## Nb-Rh compound NbRh3 (Pm-3m, #221)
DFT-r2SCAN results
unit cell volume: 57.79 Å³
number of atoms in the cell: 4

## Zr2WSe7 (zirconium tungsten selenide) (P1, #1)
r2SCAN+rVV10 results
cell volume: 1853 Å³
number of atoms in the cell: 80

## AlCu2Se2S (Cc, #9)
DFT-r2SCAN results
unit cell volume (24 atoms): 482.2 Å³

## MgCdSe2 (magnesium cadmium selenide) (P3m1, #156)
DFT-PBE results
volume of the unit cell (4 atoms): 113.4 Å³